DFT results

[r²SCAN] TbOsB₂ [Pnma, No. 62] (remark: 4f levels left out): energy above the convex hull = 0.0 meV atom⁻¹, DOS(EF) = 0.38 per eV per atom, band value of the electronic specific heat coefficient = 3.56 mJ/(mol K²), volumetric mass density = 12.32 g/cm^3, E_form (SOC) = -0.625 eV/atom
[PBEsol+DMFT] Ta₂W₃Mo₂ [R3̄m, No. 166]: Sommerfeld coefficient γ = 6.776 mJ/(mol K²)
[r²SCAN] YNiAl2 [Cmcm]: energy above the convex hull = 0.0 meV atom⁻¹, atomisation energy per atom = 4.67 eV/atom, DOS(EF) = 0.38 per eV per atom, band value of the electronic specific heat coefficient = 3.56 mJ/(mol K²), volumetric mass density = 4.72 g/cm^3
[r²SCAN] Ba₈RhAg₆ [R3̄, No. 148]: energy above the convex hull = 55 meV atom⁻¹, atomisation energy per atom = 2.80 eV/atom, DOS(EF) = 0.65 per eV per atom, band value of the electronic specific heat coefficient = 22.8 mJ/(mol K²), volumetric mass density = 5.19 g/cm^3
[r²SCAN] Ti₄Co₃ [R3̄, No. 148]: energy above the convex hull = 61 meV atom⁻¹, atomisation energy per atom = 4.99 eV/atom, DOS(EF) = 0.72 per eV per atom, band value of the electronic specific heat coefficient = 11.83 mJ/(mol K²), volumetric mass density = 6.30 g/cm^3
[r²SCAN] CaGaGe [P63/mmc]: energy above the convex hull = 0.0 meV atom⁻¹, atomisation energy per atom = 3.55 eV/atom, DOS(EF) = 0.24 per eV per atom, band value of the electronic specific heat coefficient = 1.68 mJ/(mol K²), volumetric mass density = 4.56 g/cm^3
[r²SCAN] Sr2MnCu3Ge4 [P-4m2]: energy above the convex hull = 39 meV atom⁻¹, atomisation energy per atom = 3.80 eV/atom, DOS(EF) = 0.32 per eV per atom, band value of the electronic specific heat coefficient = 7.6 mJ/(mol K²), volumetric mass density = 6.25 g/cm^3
[r²SCAN] PdAu₂ [R3̄m, No. 166]: energy above the convex hull = 48 meV atom⁻¹, atomisation energy per atom = 3.70 eV/atom, DOS(EF) = 0.42 per eV per atom, band value of the electronic specific heat coefficient = 2.94 mJ/(mol K²), volumetric mass density = 16.63 g/cm^3, E_form (SOC) = -0.062 eV/atom
[r²SCAN] Ba₃Mg₂In₂ [Pbcm, No. 57]: energy above the convex hull = 35 meV atom⁻¹, atomisation energy per atom = 2.41 eV/atom, DOS(EF) = 0.38 per eV per atom, band value of the electronic specific heat coefficient = 6.30 mJ/(mol K²), volumetric mass density = 4.36 g/cm^3
[r²SCAN] ZrFeRhAl [F-43m]: heat capacity at constant volume (50 K) = 13.6 J/(mol K), heat capacity at constant volume (100 K) = 49.2 J/(mol K), heat capacity at constant volume (200 K) = 81.6 J/(mol K), heat capacity at constant volume (298 K) = 90.8 J/(mol K), heat capacity at constant volume (600 K) = 97.6 J/(mol K), heat capacity at constant volume (1000 K) = 98.8 J/(mol K)
[r2SCAN+rVV10] Al2Se2S [Imm2]: heat capacity at constant volume (50 K) = 30.0 J/(mol K), heat capacity at constant volume (100 K) = 62.0 J/(mol K), heat capacity at constant volume (200 K) = 95.5 J/(mol K), heat capacity at constant volume (298 K) = 109.0 J/(mol K), heat capacity at constant volume (600 K) = 120.5 J/(mol K), heat capacity at constant volume (1000 K) = 123.0 J/(mol K)
[r²SCAN] V₃Ni₂₀B₆ [Fm3̄m, No. 225]: energy above the convex hull = 0.0 meV atom⁻¹, atomisation energy per atom = 5.28 eV/atom, DOS(EF) = 0.72 per eV per atom, band value of the electronic specific heat coefficient = 49.3 mJ/(mol K²), volumetric mass density = 8.31 g/cm^3
[PBEsol+DMFT] HfTa2Nb2 [P-1]: Sommerfeld coefficient γ = 20.455 mJ/(mol K²)
[PBEsol+DMFT] Ir₄Co₅, (110) thin film, about 11 Å thick ({100} on the underlying cubic axes): Sommerfeld coefficient γ = 66.060 mJ/(mol K²)
[r²SCAN] BaAl₂SiS₆ [P1, No. 1]: lattice vibrational entropy at 50 K = 33 J/(mol K), lattice vibrational entropy at 100 K = 91 J/(mol K), lattice vibrational entropy at 200 K = 193 J/(mol K), lattice vibrational entropy at 298 K = 271 J/(mol K), lattice vibrational entropy at 600 K = 430 J/(mol K), lattice vibrational entropy at 1000 K = 554 J/(mol K)
[PBEsol+DMFT at 600 K with a fixed double counting] NbNiB2 [Pnma]: magnetic-ion share of the DMFT DOS at the gap edge where that share is smaller (0 if gapless or if a wide band sets the gap) = 0.00 %, electronic heat capacity coefficient by DMFT = 2.72 mJ/(mol K²)
[PBEsol+DMFT] (100) YCoRuGe₂ surface [I4̄m2, No. 119], 4.0 Å film: Sommerfeld coefficient γ = 23.850 mJ/(mol K²)
[r2SCAN+rVV10] Sr₄SbAs₂ [I4̄2d, No. 122]: energy above the convex hull = 56 meV atom⁻¹, atomisation energy per atom = 3.66 eV/atom, DOS(EF) = 0.84 per eV per atom, band value of the electronic specific heat coefficient = 13.86 mJ/(mol K²), volumetric mass density = 4.67 g/cm^3, E_form (SOC) = -1.280 eV/atom
[r²SCAN] GaAl₂N₃ [Cmc2₁, No. 36]: lowest q = 0 optical phonon frequency ν_opt (minus sign if imaginary) = 181.6 cm⁻¹, mean linear expansion coefficient α at 300 K = 3.145 ×10⁻⁶ K⁻¹, heat-capacity-weighted average of the mode Grüneisen parameters at 300 K = 0.804, heat capacity at 300 K under constant pressure = 94.62 J/(mol K), third-law entropy at 298.15 K = 69.42 J/(mol K)
[PBEsol+DMFT] Ni₂InSn [P6₃/mmc, No. 194]: Sommerfeld coefficient γ = 3.852 mJ/(mol K²)
[r2SCAN+rVV10, harmonic] Tl2MnSnTe4 [I-42m]: upper-to-lower edge frequency ratio of the lowest phonon band gap (r2SCAN, 1 if no gap) = 1.18, E_ZPE (r2SCAN) = 16.2 meV atom⁻¹, vibrational entropy S_vib at 298 K (r2SCAN) = 419.2 J/(mol K)
[r²SCAN] amorphous Fe71B24W5 (remark: a learned potential made the glass): S_vib(300 K) = 2.87 k_B per atom, zero-point energy (ZPE) = 51.9 meV atom⁻¹
[r²SCAN] CaMg2Ir [Pnma]: energy above the convex hull = 0.0 meV atom⁻¹, atomisation energy per atom = 3.55 eV/atom, DOS(EF) = 0.41 per eV per atom, band value of the electronic specific heat coefficient = 3.84 mJ/(mol K²), volumetric mass density = 5.41 g/cm^3, E_form (SOC) = -0.374 eV/atom
[r²SCAN] Ce₂Mo₂C₃ [C2/m, No. 12]: energy above the convex hull = 0.0 meV atom⁻¹, atomisation energy per atom = 6.37 eV/atom, DOS(EF) = 0.66 per eV per atom, band value of the electronic specific heat coefficient = 10.85 mJ/(mol K²), volumetric mass density = 7.94 g/cm^3